{"formula": "Ga3 La2 Pd1 Zn4", "sg": "P-4m2", "xc": "r2SCAN", "V/N [Å3/atom]": 19.5}
{"formula": "Ta15W", "sg": "Pm-3m", "xc": "r2SCAN", "D(E_F) [per eV per atom]": 1.20}
{"formula": "Al2 O7 Si1 Sr2", "sg": "P21", "xc": "r2SCAN", "nearest-neighbour Si–O distance [Å]": 1.60, "nearest-neighbour Al–O distance [Å]": 1.71, "nearest-neighbour Sr–O distance [Å]": 2.46}
{"formula": "As2 Ca1 Li4 P2 Yb2", "sg": "Immm", "xc": "r2SCAN", "arsenic electric field gradient (EFG) asymmetry parameter": 0.40, "As quadrupolar coupling constant C_Q (absolute value) [MHz]": 38.7, "highest ν_NQR(As) [MHz]": 19.8, "electric field gradient V_zz at P [×10²¹ V/m²]": 11.0, "phosphorus electric field gradient (EFG) asymmetry parameter": 0.11}
{"formula": "Ge50Sb12Te38 glass", "xc": "r2SCAN with HSE06's shift", "remark": "a learned potential made the glass", "refractive index at 1550 nm": 4.932}
{"formula": "Nb1 Ru1 Ta1 W1", "sg": "F-43m", "xc": "LDA", "Poisson's ratio (Voigt–Reuss–Hill average)": 0.305, "longitudinal acoustic velocity (polycrystalline average) [km/s]": 5.415, "transverse elastic wave velocity in the polycrystal [km/s]": 2.868, "Debye temperature from elastic constants [K]": 383.0}
{"formula": "B2 Bi1 K1 O6", "sg": "R-3", "xc": "HSE06", "compression modulus [GPa]": 55}
{"formula": "Sn1 Y1 Zn1", "sg": "P63/mmc", "xc": "PBEsol + SOC", "relative increase in electrical resistivity with temperature at 300 K [% per K]": 0.36, "electrical resistivity at 77 K [μΩ cm]": 3.9, "ρ_wire (8 nm, 300 K, best of three axes) [μΩ cm]": 53, "electronic mean free path λ at T = 300 K weighted by contribution to the current [nm]": 19, "Drude relaxation time at 300 K [fs]": 32, "electronic thermal conductivity from the Wiedemann–Franz law at 300 K [W/m·K]": 32}